Calculated properties

Q: What does r2SCAN+rVV10 give for C7H5CuN5O3 [P-1]?
A: The convex hull distance ΔE_hull is 256 meV per atom, the cohesive energy per atom is 5.08 eV/atom and the mass per unit volume is 2.07 g/cc.

Q: What does DFT (r2SCAN) give for monoclinic Au6 Mg1 Zr2 [C2/m, no. 12]?
A: The imaginary part of the dielectric constant due to interband transitions at 3 eV is 14 and the imaginary part of the dielectric constant due to interband transitions at 5 eV is 11.

Q: What does r2SCAN+U give for triclinic Co1 F6 Fr3 [P-1, no. 2]?
A: The electron DOS effective mass is 20 m_e, the N_c at room temperature is 2.3e+21 cm^-3, the separation between the lowest conduction band and the next one of the same spin is 0.16 eV, the m_h* (DOS) is 23 m_e, the effective DOS N_v (T = 300 K) is 2.7e+21 cm^-3 and the separation of the two highest valence bands in the VBM spin channel is 0.00 eV.

Q: What does hybrid DFT (HSE06) give for tetragonal Ca8 Co1 O28 Si8 Zn3 [P-4, no. 81]?
A: The largest absolute integrated magnetization in any Co atomic sphere is 2.51 μ_B.

Q: What does DFT (r2SCAN) give for tetragonal Al2 Au1 Ba1 Si1 [I4mm, no. 107]?
A: The per-atom electron population of the occupied Ba(5p) states is 5.9, the occupied Ba 5p band centre relative to E_F is -13.33 eV, the per-atom electron population of the occupied Au(5d) states is 9.6, the occupied Au 5d band centre relative to E_F is -5.55 eV, the per-atom electron population of the occupied Al(3p) states is 2.3 and the occupied Al 3p band centre relative to E_F is -3.58 eV.

Task: estimate the DFT (r2SCAN) result for cubic Ag1 Cr4 Mn1 S8 [F-43m, no. 216].
Answer: ħω_p (intraband, unscreened) 1.54 eV, lowest-energy plasmon 20.87 eV, solar absorptance of an opaque sample 71 %, visible light transmittance of a 10 nm film 48 % and average interband contribution to Im(ε) in the 800–2500 nm range 4.0

Task: estimate the r2SCAN+rVV10 result for cubic I6 Pa1 Rb2 [Fm-3m, no. 225].
Answer: conduction-band effective mass 7.70 m_e

Task: estimate the r2SCAN shifted to the HSE06 gap result for trigonal Ag1 Np2 O9 Rb3 [P-3m1, no. 164].
Answer: calculated offset of the absorption onset above the band gap 0.55 eV, photon energy at which the direct absorption coefficient reaches 10 μm⁻¹ 2.98 eV, direct-transition absorption coefficient α(589 nm) 0.00 per μm and limiting efficiency of a 0.5-micrometre-thick solar cell based on the direct absorption spectrum 8.2 %

Task: estimate the hybrid DFT (HSE06) result for Cl as an interstitial at the interface of GaAs on Ge(001) (1.55×10¹⁴ per cm²) (remark: another sort of site lies lower).
Answer: E(impurity at interface) − E(impurity in bulk Ge) -0.18 eV

Task: estimate the DFT (r2SCAN) result for the (110) surface of Ca2Ta2O7 [Imma] (remark: may be polar).
Answer: surface energy γ 1.35 J/m2

Q: What does r2SCAN, at 300 K with vibrations give for orthorhombic Mg2 S2 Se1 Zn1 [Cmc21, no. 36]?
A: The equilibrium volume at room temperature (r2SCAN + phonons) is 22.93 Å^3/atom.

Task: estimate the hybrid DFT (HSE06) result for orthorhombic Ga1 Mg1 N1 O1(100) [Pca21, no. 29] (5.6-Å-thick slab).
Answer: calculated direct gap E_g,dir 3.019 eV

Task: estimate the DFT (r2SCAN) result for monoclinic N1 Sr6 Zn2 [P21/c, no. 14].
Answer: avg. Bader vol. (Sr) 27.7 Å³, avg. Bader vol. (Zn) 64.3 Å³ and avg. Bader vol. (N) 22.5 Å³

Q: What does DFT (r2SCAN) give for orthorhombic Ga1 N5 Zr3 [Cmcm, no. 63]?
A: The calculated electronic band gap is 0.35 eV.

Task: estimate the r2SCAN+rVV10 result for cubic LaAlO3(110) on a δ-NbN(100) substrate (remark: an idealized interface; this method failed its lab check).
Answer: reciprocal of the relaxed-ion interface capacitance per unit area -0.3 m²/F and relaxed-ion EOT penalty -0.1 Å

Task: estimate the DFT (r2SCAN) result for monoclinic Au8 Mg2 Pd1 [C2/m, no. 12].
Answer: ħω_p (intraband, unscreened) 6.47 eV, smallest principal Drude plasma energy ħω_p 6.07 eV, −Re(ε)/Im(ε) at a wavelength of 633 nm 1.4, solar absorptance of an opaque sample 26 %, visible light transmittance of a 10 nm film 40 % and hyperbolic window width 0.00 eV

Task: estimate the r2SCAN+rVV10 result for monoclinic As1 La6 Si2 Te3 [C2/m, no. 12] (remark: metallic, and in good metals electrons carry most of the heat).
Answer: K/G 1.72, longitudinal wave velocity 4.32 km/s, transverse speed of sound 2.47 km/s, average acoustic velocity 2.75 km/s, θ_D 257 K and glass limit of κ_lat 0.51 W/m-K

Task: estimate the PET-OMat-S (machine-learned potential) result for trigonal Al3 Ni2 Ru4 Ti3 [P-3m1, no. 164] (P-3m1 configuration, 33% heteroatomic pairs).
Answer: energy per atom referenced to the P-3m1-ordered phase with 67% unlike pairs -0.377 meV per atom

Q: What does r2SCAN+rVV10 give for cubic Ag1 Cl6 Fr2 Y1 [Fm-3m, no. 225]?
A: The calculated electronic band gap is 4.35 eV.

Task: estimate the r2SCAN shifted to the HSE06 gap result for Rb2ZnSi2O6 [C2221].
Answer: index of refraction for a-polarized light (589 nm) 1.61, refractive index along the b axis at 589 nm 1.62 and refractive index along the c axis at 589 nm 1.61

Task: estimate the TASK result for monoclinic O6 Sb1 Sr2 Y1 [C2/m, no. 12] (remark: doubtful).
Answer: hole effective mass (harmonic mean over directions) 2.251 m_e

Q: What does r2SCAN+U give for triclinic Cr2 O8 Sr3 Y1 [P1, no. 1]?
A: The Sr root mean square displacement (1D RMSD) at 0 K is 0.038 Å, the Y root mean square displacement (1D RMSD) at 0 K is 0.037 Å, the Cr root mean square displacement (1D RMSD) at 0 K is 0.035 Å and the O root mean square displacement (1D RMSD) at 0 K is 0.058 Å.

Task: estimate the DFT (LDA) result for tetragonal Ba1 Li1 P2 Sc1 [I-4m2, no. 119].
Answer: ΔH_f -1.22 eV/atom

Task: estimate the DFT (r2SCAN) result for tetragonal Ag1 Ca1 F6 Zn1 [P42nm, no. 102].
Answer: first-neighbor distance r(Zn–F) 1.97 Å, first-neighbor distance r(Ag–F) 2.10 Å and first-neighbor distance r(Ca–F) 2.18 Å

Q: What does hybrid DFT (HSE06) give for a neutral As interstitial in In4AlAs4Sb [I-4m2] (30-atom cell, from the pure elements) (remark: doubtful: it includes the strain energy of another functional's geometry)?
A: The defect formation enthalpy ΔH_f is 2.63 eV.

Task: estimate the revTPSS result for tetragonal Ba6 In4 O10 Se1 Te1 [I4/mmm, no. 139] (remark: doubtful: it includes the strain energy of another functional's geometry).
Answer: energy of mixing ΔE_mix (reference states: Ba3In2O5Se and Ba3In2O5Te, both in space group P4/mmm) 3.015 meV per atom

Q: What does DFT (r2SCAN) give for Cd2SeTe(110) contacted by WSi2?
A: The areal energy density of the interface is 1.93 J/m2.

Q: What does BLYP give for Hf4PdHg [P4/mmm] (remark: without LO-TO splitting)?
A: The top zone-centre optical mode is 147 cm⁻¹.

Task: estimate the r2SCAN+U result for MnBO3 [P21/m].
Answer: conduction-band effective mass 1.70 m_e

Q: What does r2SCAN + SOC give for electrons as charge carriers in tetragonal Cu1 In2 P1 S2 [I-4m2, no. 119] (remark: The undoped crystal's own electrons and holes change the coefficient by 10 μV/K or more up to 10¹⁸ per cm³ at 600 K and up to 10¹⁹ at 900 K, and the second set's often at heavier doping and lower temperature too. Those values hang on the gap, and on giving electrons and holes the same relaxation time. r2SCAN usually makes a gap too narrow. HSE06 gives these bands a gap of 0.97 eV)?
A: The peak thermoelectric power factor per relaxation time at 900 K for a thermopower magnitude of 100 μV/K or more is 5.7 ×10¹⁰ W/(m K² s).

Q: What does r2SCAN shifted to the HSE06 gap give for monoclinic Cr2 Ga1 O8 Rb1 [C2/m, no. 12]?
A: The static refractive index n(0) is 1.97, the optical permittivity ε_opt is 3.88, the refractive index n (λ = 589 nm) is 2.05, the long-wavelength refractive-index anisotropy is 0.046, the double refraction for 589 nm light is 0.047 and the Abbe number (ν_d) is 16.

Task: estimate the DFT (r2SCAN) result for ThCr2Si2-type PrNi2As2(001) [I4/mmm, no. 139] (top layer Pr, then As).
Answer: workfunction 2.70 eV